Computed values

Calculations on the Fe-Ni-Ir compound FeNi2Ir (P4/mmm, #123) with r2SCAN + spin-orbit coupling yield an orbital moment per Fe atom (M ∥ c) of 0.077 μB, an orbital moment per Ni atom (M ∥ c) of 0.051 μB, an orbital moment per Ir atom (M ∥ c) of 0.058 μB, a m_orb(Fe) for M ∥ a of 0.059 μB, a m_orb(Ni) for M ∥ a of 0.035 μB and a m_orb(Ir) for M ∥ a of 0.062 μB. With r2SCAN + spin-orbit coupling, we obtain for ZnMn3O7 (R-3) a m_orb(Mn) for M ∥ a of -0.014 μB. Calculations on niobium vanadium sulfide (NbV2S6) (C2/m, #12) with r2SCAN + spin-orbit coupling yield an orbital magnetic moment of niobium with spins along [0.19 0 1] of -0.004 μB, an orbital magnetic moment of vanadium with spins along [0.19 0 1] of -0.021 μB, an orbital moment μ_L of Nb for b-axis magnetisation of -0.004 μB and an orbital moment μ_L of V for b-axis magnetisation of -0.018 μB. With r2SCAN + spin-orbit coupling, we obtain for chromium titanium nitride (CrTiN2) (R-3m, #166) an orbital moment per Ti atom (M ∥ c) of -0.005 μB and a m_orb(Ti) for M ∥ a of -0.008 μB. With r2SCAN + spin-orbit coupling, we obtain for manganese gold sulfide (Mn2AuS4) (Fd-3m, #227) a m_orb(Mn) for M ∥ a of -0.008 μB, a m_orb(Au) for M ∥ a of 0.057 μB and a m_orb(S) for M ∥ a of -0.004 μB. Calculations on rubidium vanadium chloride (Rb2VCl4) (I4/mmm, #139) with r2SCAN + spin-orbit coupling yield an orbital moment per V atom (M ∥ c) of -0.025 μB and an orbital magnetic moment of vanadium with spins along [110] of -0.024 μB. Calculations on La4FeRu3As4O4 (P-42m) with r2SCAN + spin-orbit coupling yield a m_orb(Fe) for M ∥ a of 0.073 μB. Calculations on calcium chromium fluoride (CaCrF4) (I4/mcm, #140) with r2SCAN + spin-orbit coupling yield a m_orb(Cr) for M ∥ a of -0.022 μB. With r2SCAN + spin-orbit coupling, we obtain for chromium nitride (CrN) (I4/m, #87) an orbital moment per Cr atom (M ∥ c) of -0.018 μB. Calculations on Co4PtGa5 (P4/mmm) with r2SCAN + spin-orbit coupling yield a m_orb(Pt) for M ∥ a of 0.013 μB. Calculations on francium cobalt manganese sulfide (Fr2CoMnS4) (Fddd, #70) with r2SCAN + spin-orbit coupling yield an orbital moment μ_L of Fr for b-axis magnetisation of 0.002 μB, an orbital moment μ_L of Co for b-axis magnetisation of 0.063 μB, an orbital moment μ_L of Mn for b-axis magnetisation of 0.013 μB, a m_orb(Fr) for M ∥ a of 0.002 μB, a m_orb(Co) for M ∥ a of 0.070 μB and a m_orb(Mn) for M ∥ a of 0.002 μB. Calculations on the Sc-Ti-Fe compound ScTi2Fe9 (R-3m, #166) with r2SCAN + spin-orbit coupling yield an orbital moment per Sc atom (M ∥ c) of -0.005 μB and a m_orb(Sc) for M ∥ a of -0.002 μB. With r2SCAN + spin-orbit coupling, we obtain for the Nb-Fe-Au compound NbFe4Au (F-43m, #216) a m_orb(Nb) for M ∥ a of -0.029 μB, a m_orb(Fe) for M ∥ a of 0.043 μB and a m_orb(Au) for M ∥ a of 0.033 μB. Calculations on the Co-Ir-Ga compound CoIr2Ga3 (P4/mmm, #123) with r2SCAN + spin-orbit coupling yield an orbital moment per Co atom (M ∥ c) of 0.029 μB and a m_orb(Co) for M ∥ a of 0.027 μB. Calculations on Heusler Rh2MnSn (Fm-3m) with r2SCAN + spin-orbit coupling yield a m_orb(Rh) for M ∥ a of 0.018 μB and a m_orb(Mn) for M ∥ a of 0.016 μB. Calculations on hafnium manganese arsenide (HfMnAs2) (P-3m1, #164) with r2SCAN + spin-orbit coupling yield a m_orb(Hf) for M ∥ a of -0.001 μB. With r2SCAN + spin-orbit coupling, we obtain for the V-Co-Ga compound V3Co3Ga2 (Pn-3m, #224) a m_orb(Co) for M ∥ a of 0.029 μB. With r2SCAN + spin-orbit coupling, we obtain for MnFeSi2 (P4/mmm) an orbital moment per Fe atom (M ∥ c) of -0.003 μB and a m_orb(Fe) for M ∥ a of -0.003 μB. Calculations on the Mn-Pd-Au compound Mn3Pd3Au2 (Pmmm, #47) with r2SCAN + spin-orbit coupling yield an orbital moment μ_L of Au for b-axis magnetisation of 0.009 μB. With r2SCAN + spin-orbit coupling, we obtain for Y2Mn3FeGe4 (P-4m2) an orbital moment per Y atom (M ∥ c) of 0.000 μB. Calculations on the Co-In compound CoIn4 (Im-3m, #229) with r2SCAN + spin-orbit coupling yield a m_orb(Co) for M ∥ a of 0.092 μB. With r2SCAN + spin-orbit coupling, we obtain for the Mo-Fe-Cu compound MoFe4Cu (F-43m, #216) a m_orb(Mo) for M ∥ a of -0.018 μB, a m_orb(Fe) for M ∥ a of 0.037 μB and a m_orb(Cu) for M ∥ a of 0.004 μB. With r2SCAN + spin-orbit coupling, we obtain for manganese cobalt boride (MnCoB) (Pnma, #62) an orbital moment μ_L of Co for b-axis magnetisation of 0.050 μB and a m_orb(Co) for M ∥ a of 0.050 μB. With r2SCAN + spin-orbit coupling, we obtain for the Sc-Co-Pt-Ga compound ScCoPtGa (F-43m, #216) an orbital moment per Pt atom (M ∥ c) of 0.025 μB and a m_orb(Pt) for M ∥ a of 0.004 μB.